V2Pt9In (P4/mmm); r2SCAN; distance to the convex hull: 2 meV atom⁻¹; cohesive energy: 5.75 eV per atom; DOS at the Fermi level: 0.58 per eV per atom; γ_bare: 16.3 mJ/(mol K²); ρ: 17.9 g/cm³; E_form (SOC): -0.490 eV per atom
Pd5Au2Ga (I4/mmm); r2SCAN; distance to the convex hull: 16 meV atom⁻¹; cohesive energy: 4.07 eV per atom; DOS at the Fermi level: 0.75 per eV per atom; γ_bare: 14.08 mJ/(mol K²); ρ: 13.42 g/cm³; E_form (SOC): -0.295 eV per atom
TlCeFeS3 (Cmcm); r2SCAN+rVV10; distance to the convex hull: 66 meV atom⁻¹; cohesive energy: 4.72 eV per atom; DOS at the Fermi level: 0.18 per eV per atom; γ_bare: 2.64 mJ/(mol K²); ρ: 5.48 g/cm³; E_form (SOC): -1.219 eV per atom
MgRhSn (P4/nmm); r2SCAN; distance to the convex hull: 10 meV atom⁻¹; cohesive energy: 3.98 eV per atom; DOS at the Fermi level: 0.56 per eV per atom; γ_bare: 3.96 mJ/(mol K²); ρ: 6.99 g/cm³; E_form (SOC): -0.503 eV per atom
Ag5Ga (C2/m); r2SCAN; distance to the convex hull: 18 meV atom⁻¹; cohesive energy: 2.86 eV per atom; DOS at the Fermi level: 0.27 per eV per atom; γ_bare: 3.84 mJ/(mol K²); ρ: 9.89 g/cm³
Mg2RuGa3 (P63/mmc); r2SCAN; distance to the convex hull: 48 meV atom⁻¹; cohesive energy: 3.33 eV per atom; DOS at the Fermi level: 0.49 per eV per atom; γ_bare: 6.90 mJ/(mol K²); ρ: 6.01 g/cm³
Sc6BiAs2Se3 (C2/m); r2SCAN; distance to the convex hull: 40 meV atom⁻¹; cohesive energy: 4.90 eV per atom; DOS at the Fermi level: 0.42 per eV per atom; γ_bare: 12.0 mJ/(mol K²); ρ: 5.55 g/cm³; E_form (SOC): -1.582 eV per atom
Zr4V3WFe4 (Amm2); r2SCAN; distance to the convex hull: 19 meV atom⁻¹; cohesive energy: 5.39 eV per atom; DOS at the Fermi level: 0.71 per eV per atom; γ_bare: 20.2 mJ/(mol K²); ρ: 7.97 g/cm³; E_form (SOC): -0.104 eV per atom
SrSb5 (C2/m); r2SCAN+rVV10; distance to the convex hull: 101 meV atom⁻¹; cohesive energy: 2.96 eV per atom; DOS at the Fermi level: 0.37 per eV per atom; γ_bare: 5.22 mJ/(mol K²); ρ: 6.38 g/cm³; E_form (SOC): -0.307 eV per atom
Ca3In2Al (Cmmm); r2SCAN; distance to the convex hull: 50 meV atom⁻¹; cohesive energy: 2.89 eV per atom; DOS at the Fermi level: 0.43 per eV per atom; γ_bare: 6.06 mJ/(mol K²); ρ: 3.81 g/cm³
CuMg4O5 (I4/mmm); r2SCAN; distance to the convex hull: 38 meV atom⁻¹; cohesive energy: 4.99 eV per atom; DOS at the Fermi level: 0.09 per eV per atom; γ_bare: 2.1 mJ/(mol K²); ρ: 4.30 g/cm³
AcMgHgH (P4/nmm); r2SCAN; distance to the convex hull: 0.0 meV atom⁻¹; cohesive energy: 2.55 eV per atom; DOS at the Fermi level: 0.49 per eV per atom; γ_bare: 4.60 mJ/(mol K²); ρ: 8.31 g/cm³; E_form (SOC): -0.577 eV per atom
Au2InSnBi (C2/m); r2SCAN+rVV10; distance to the convex hull: 76 meV atom⁻¹; cohesive energy: 3.35 eV per atom; DOS at the Fermi level: 0.39 per eV per atom; γ_bare: 4.65 mJ/(mol K²); ρ: 11.19 g/cm³; E_form (SOC): -0.087 eV per atom
NdBe13 (Fm-3c); r2SCAN; distance to the convex hull: 0.0 meV atom⁻¹; DOS at the Fermi level: 0.18 per eV per atom; γ_bare: 6.0 mJ/(mol K²); ρ: 3.17 g/cm³ [experimental value: density = 3.126 g/cm³ (X-ray density)]
MgHfIn2 (P4/mmm); r2SCAN; distance to the convex hull: 6 meV atom⁻¹; cohesive energy: 3.44 eV per atom; DOS at the Fermi level: 0.32 per eV per atom; γ_bare: 3.00 mJ/(mol K²); ρ: 8.49 g/cm³; E_form (SOC): -0.223 eV per atom
Sc2PdCuAl4 (Amm2); r2SCAN; distance to the convex hull: 0.0 meV atom⁻¹; cohesive energy: 4.46 eV per atom; DOS at the Fermi level: 0.30 per eV per atom; γ_bare: 5.60 mJ/(mol K²); ρ: 4.56 g/cm³
Sr6Ga3O (Cmc21); r2SCAN; distance to the convex hull: 112 meV atom⁻¹; cohesive energy: 3.01 eV per atom; DOS at the Fermi level: 0.34 per eV per atom; γ_bare: 8.1 mJ/(mol K²); ρ: 3.57 g/cm³
Mn3Sn (Fm-3m); r2SCAN; distance to the convex hull: 39 meV atom⁻¹; cohesive energy: 3.25 eV per atom; DOS at the Fermi level: 0.75 per eV per atom; γ_bare: 7.04 mJ/(mol K²); ρ: 7.20 g/cm³; E_form (SOC): -0.017 eV per atom [experimental value: Mn3Sn (P63/mmc): Sommerfeld coefficient = 32.48 mJ/(mol K²) (single crystal, fit over 2-15 K, low-temperature specific heat)]
ScCuGe (Pnma); r2SCAN; distance to the convex hull: 14 meV atom⁻¹; cohesive energy: 4.63 eV per atom; DOS at the Fermi level: 0.20 per eV per atom; γ_bare: 1.41 mJ/(mol K²); ρ: 6.18 g/cm³
NiAsTe (Pmn21); r2SCAN; distance to the convex hull: 57 meV atom⁻¹; cohesive energy: 3.46 eV per atom; DOS at the Fermi level: 0.56 per eV per atom; γ_bare: 3.96 mJ/(mol K²); ρ: 7.44 g/cm³; E_form (SOC): -0.191 eV per atom
NiZnAs (F-43m); r2SCAN; distance to the convex hull: 8 meV atom⁻¹; cohesive energy: 3.25 eV per atom; DOS at the Fermi level: 0.45 per eV per atom; γ_bare: 3.18 mJ/(mol K²); ρ: 7.47 g/cm³
HfIn3 (I4/mmm); r2SCAN; distance to the convex hull: 41 meV atom⁻¹; cohesive energy: 3.57 eV per atom; DOS at the Fermi level: 0.30 per eV per atom; γ_bare: 2.80 mJ/(mol K²); ρ: 9.85 g/cm³; E_form (SOC): -0.182 eV per atom
Y5Ru2Te2 (Cmcm); r2SCAN+rVV10; distance to the convex hull: 32 meV atom⁻¹; cohesive energy: 5.32 eV per atom; DOS at the Fermi level: 0.35 per eV per atom; γ_bare: 7.29 mJ/(mol K²); ρ: 6.45 g/cm³; E_form (SOC): -0.863 eV per atom
Hf3Fe2Zn3 (P-62m); r2SCAN; distance to the convex hull: 142 meV atom⁻¹; cohesive energy: 4.23 eV per atom; DOS at the Fermi level: 0.54 per eV per atom; γ_bare: 10.24 mJ/(mol K²); ρ: 10.58 g/cm³; E_form (SOC): -0.126 eV per atom